r²SCAN with HSE06 band edges run on Mg₂VN₃ (Cmc2₁), C_N, site 4a at 0 0.36 0.13, in the growth that favours it most finished: formation energy (charge +2, Fermi level at VBM) = 1.02 eV, formation energy (charge 0, Fermi level at VBM) = 2.36 eV, formation energy (charge -1, Fermi level at VBM) = 3.70 eV
r²SCAN+rVV10 with HSE06 band edges run on sulvanite-type Cu3TaTe4, dysprosium on the copper site, growth conditions giving the lowest defect formation energy finished: formation energy (charge +2, Fermi level at VBM) = 1.41 eV, formation energy (charge +1, Fermi level at VBM) = 1.89 eV, formation energy (charge 0, Fermi level at VBM) = 3.08 eV, formation energy (charge -1, Fermi level at VBM) = 4.64 eV, formation energy (charge -2, Fermi level at VBM) = 6.80 eV
r²SCAN with HSE06 band edges run on Sr₂YAg₅S₆ (C2/m), V_Sr, in the growth that favours it most (remark: further charges may be stable) finished: formation energy (charge +2, Fermi level at VBM) = 2.24 eV, formation energy (charge +1, Fermi level at VBM) = 1.98 eV, formation energy (charge 0, Fermi level at VBM) = 1.96 eV, formation energy (charge -2, Fermi level at VBM) = 2.59 eV
r²SCAN+rVV10 with HSE06 band edges run on zinc-blende InSb (F-43m), Sn on Sb's site, in the growth that favours it most finished: formation energy (charge 0, Fermi level at VBM) = 0.57 eV, formation energy (charge -1, Fermi level at VBM) = 0.64 eV
r²SCAN+rVV10 with HSE06 band edges run on 2H-WSe2 (P63/mmc), interstitial Mo, in the growth that favours it most (remark: further charges may be stable) finished: formation energy (charge +2, Fermi level at VBM) = 4.01 eV, formation energy (charge +1, Fermi level at VBM) = 4.81 eV, formation energy (charge 0, Fermi level at VBM) = 5.97 eV, formation energy (charge -1, Fermi level at VBM) = 7.16 eV, formation energy (charge -2, Fermi level at VBM) = 8.67 eV
r²SCAN+rVV10 with HSE06 band edges run on BiSb₃Te₆ (R3m), V_Sb, site 3a at 0 0 0.6, in the growth that favours it most finished: formation energy (charge +1, Fermi level at VBM) = 1.17 eV, formation energy (charge 0, Fermi level at VBM) = 0.64 eV, formation energy (charge -1, Fermi level at VBM) = 0.64 eV, formation energy (charge -2, Fermi level at VBM) = 0.64 eV, formation energy (charge -3, Fermi level at VBM) = 0.65 eV
r²SCAN with HSE06 band edges run on Ba₄Ga₂O₇ (P2₁/c), Sn_Ga, site 4e at 0.07 0.07 0.2, in the growth that favours it most (remark: further charges may be stable) finished: formation energy (charge +1, Fermi level at VBM) = -1.81 eV, formation energy (charge -1, Fermi level at VBM) = 4.66 eV
r²SCAN with HSE06 band edges run on Y₃O₄Br (Cmcm), Se_Br, in the growth that favours it most finished: formation energy (charge +1, Fermi level at VBM) = 0.28 eV, formation energy (charge 0, Fermi level at VBM) = 1.14 eV, formation energy (charge -1, Fermi level at VBM) = 3.12 eV
r²SCAN+rVV10 with HSE06 band edges run on orpiment (arsenic(III) sulfide) (P2₁/c), As_S, site 4e at 0.06 0.71 0.12, in the growth that favours it most (remark: further charges may be stable) finished: formation energy (charge +3, Fermi level at VBM) = -0.08 eV, formation energy (charge +2, Fermi level at VBM) = 0.39 eV, formation energy (charge +1, Fermi level at VBM) = 0.71 eV, formation energy (charge 0, Fermi level at VBM) = 1.19 eV, formation energy (charge -1, Fermi level at VBM) = 2.57 eV
r²SCAN with HSE06 band edges run on SrCuScSe₂S (Cmcm), Li_Sr, in the growth that favours it most finished: formation energy (charge 0, Fermi level at VBM) = 1.01 eV, formation energy (charge -1, Fermi level at VBM) = 1.03 eV
r²SCAN+rVV10 with HSE06 band edges run on TeSe₂ (R3̄m), Seᵢ, in the growth that favours it most finished: formation energy (charge +2, Fermi level at VBM) = 0.50 eV, formation energy (charge +1, Fermi level at VBM) = 0.90 eV, formation energy (charge 0, Fermi level at VBM) = 1.31 eV
r²SCAN+rVV10 with HSE06 band edges run on C4H12CaO10 (P-1), N on O's site, site 2i at 0.18 0.52 0.41, in equilibrium with the phases into which the crystal would decompose (remark: further charges may be stable) finished: formation energy (charge +1, Fermi level at VBM) = 0.85 eV, formation energy (charge 0, Fermi level at VBM) = 3.29 eV, formation energy (charge -1, Fermi level at VBM) = 5.71 eV
r²SCAN with HSE06 band edges run on RuGa₂ (Fddd), B_Ga, in the growth that favours it most finished: formation energy (charge 0, Fermi level at VBM) = 1.57 eV
r²SCAN with HSE06 band edges run on BeSiAsP (I212121), As vacancy, in the growth that favours it most finished: formation energy (charge +1, Fermi level at VBM) = 1.74 eV, formation energy (charge 0, Fermi level at VBM) = 2.59 eV, formation energy (charge -1, Fermi level at VBM) = 4.00 eV
r²SCAN with HSE06 band edges run on barium calcium tungstate (I4/m), Ca_Ba, in the growth that favours it most finished: formation energy (charge +2, Fermi level at VBM) = -0.74 eV
r²SCAN+rVV10 with HSE06 band edges run on molybdenite (molybdenum disulphide) (P6₃/mmc), W_Mo, in the growth that favours it most (remark: further charges may be stable) finished: formation energy (charge 0, Fermi level at VBM) = 0.02 eV
r²SCAN with HSE06 band edges run on TbSF (P4/nmm), S on F's site, in the growth that favours it most finished: formation energy (charge +1, Fermi level at VBM) = 1.12 eV, formation energy (charge 0, Fermi level at VBM) = 2.00 eV, formation energy (charge -1, Fermi level at VBM) = 2.89 eV
r²SCAN+rVV10 with HSE06 band edges run on tungsten oxide tetrafluoride (I4), Hᵢ, in the growth that favours it most (remark: further charges may be stable) finished: formation energy (charge +1, Fermi level at VBM) = -3.21 eV, formation energy (charge 0, Fermi level at VBM) = 0.72 eV, formation energy (charge -1, Fermi level at VBM) = 7.96 eV
r²SCAN with HSE06 band edges run on KLYF (P2₁/c), Yᵢ, in the growth that favours it most (remark: further charges may be stable) finished: formation energy (charge +2, Fermi level at VBM) = -10.70 eV, formation energy (charge +1, Fermi level at VBM) = -3.83 eV, formation energy (charge 0, Fermi level at VBM) = 4.20 eV
r²SCAN with HSE06 band edges run on 4H-silicon carbide, Be_C, site 2a at 0 0 0.19, in the growth that favours it most (remark: further charges may be stable) finished: formation energy (charge -2, Fermi level at VBM) = 9.60 eV
r²SCAN+rVV10 with HSE06 band edges run on LiCaYBr6 (P-31c), Ca on Y's site, in the growth that favours it most (remark: further charges may be stable) finished: formation energy (charge +1, Fermi level at VBM) = 1.98 eV, formation energy (charge 0, Fermi level at VBM) = 1.55 eV, formation energy (charge -1, Fermi level at VBM) = 2.91 eV
r²SCAN with HSE06 band edges run on Mg2HgCdS4 (I-42m), Li on Cd's site, in the growth that favours it most finished: formation energy (charge +1, Fermi level at VBM) = 0.32 eV, formation energy (charge -1, Fermi level at VBM) = 1.70 eV
r²SCAN+rVV10 with HSE06 band edges run on C₁₈H₁₂Lu₂O₁₄ (P1̄), V_O, site 2i at 0.36 0.55 0.33, in equilibrium with the phases into which the crystal would decompose finished: formation energy (charge +2, Fermi level at VBM) = -1.56 eV, formation energy (charge 0, Fermi level at VBM) = 1.83 eV, formation energy (charge -1, Fermi level at VBM) = 6.33 eV
r²SCAN+rVV10 with HSE06 band edges run on Bi₂Se₂S (R3m), V_Bi, site 3a at 0 0 0.2, in the growth that favours it most finished: formation energy (charge +1, Fermi level at VBM) = 0.68 eV, formation energy (charge -1, Fermi level at VBM) = 2.40 eV, formation energy (charge -3, Fermi level at VBM) = 2.73 eV
r²SCAN with HSE06 band edges run on ordered CaHf₀.₅Zr₀.₅O₃ (P2₁/c), F_O, site 4e at 0.35 0.04 0.25, in the growth that favours it most (remark: further charges may be stable) finished: formation energy (charge +1, Fermi level at VBM) = -3.94 eV, formation energy (charge 0, Fermi level at VBM) = 1.46 eV, formation energy (charge -1, Fermi level at VBM) = 7.74 eV
r²SCAN with HSE06 band edges run on barium orthotitanate (P2₁/c), V_O, site 4e at 0.33 0.24 0.81, in the growth that favours it most (remark: further charges may be stable) finished: formation energy (charge +2, Fermi level at VBM) = -6.71 eV, formation energy (charge +1, Fermi level at VBM) = -3.27 eV, formation energy (charge 0, Fermi level at VBM) = 0.65 eV, formation energy (charge -1, Fermi level at VBM) = 5.95 eV
r²SCAN with HSE06 band edges run on RbZn₂(HPO₄)(PO₄) (P1̄), V_O, site 2i at 0.15 0.61 0.88, in the growth that favours it most (remark: further charges may be stable; From another starting structure this defect rearranged the whole cell, so a lower form exists, its energies are upper limits, and its levels may be wrong) finished: formation energy (charge +2, Fermi level at VBM) = -2.31 eV, formation energy (charge +1, Fermi level at VBM) = 0.63 eV, formation energy (charge 0, Fermi level at VBM) = 2.37 eV
r²SCAN+rVV10 with HSE06 band edges run on AgCd2AlTe4 (I-42m), Si on Al's site, in the growth that favours it most finished: formation energy (charge +1, Fermi level at VBM) = -0.29 eV, formation energy (charge 0, Fermi level at VBM) = 1.21 eV, formation energy (charge -1, Fermi level at VBM) = 2.71 eV
r²SCAN with HSE06 band edges run on BaSi2-type barium digermanide, As_Ge, site 4c at 0.2 0.25 0.46, in the growth that favours it most finished: formation energy (charge +1, Fermi level at VBM) = -0.07 eV, formation energy (charge 0, Fermi level at VBM) = 0.82 eV, formation energy (charge -1, Fermi level at VBM) = 1.69 eV
r²SCAN with HSE06 band edges run on spinel Y₂MgS₄, V_Mg, in the growth that favours it most finished: formation energy (charge +3, Fermi level at VBM) = 0.84 eV, formation energy (charge +2, Fermi level at VBM) = 1.14 eV, formation energy (charge -2, Fermi level at VBM) = 4.38 eV
r²SCAN with HSE06 band edges run on Sr2Sn (Pnma), V on Sr's site, site 4c at 0.15 0.25 0.57, in the growth that favours it most finished: formation energy (charge -3, Fermi level at VBM) = 4.28 eV
r²SCAN with HSE06 band edges run on Cu₂HfTe₃ (C2/m), Hfᵢ, in the growth that favours it most (remark: further charges may be stable) finished: formation energy (charge +4, Fermi level at VBM) = 2.47 eV, formation energy (charge +3, Fermi level at VBM) = 2.39 eV, formation energy (charge +2, Fermi level at VBM) = 2.86 eV, formation energy (charge +1, Fermi level at VBM) = 3.18 eV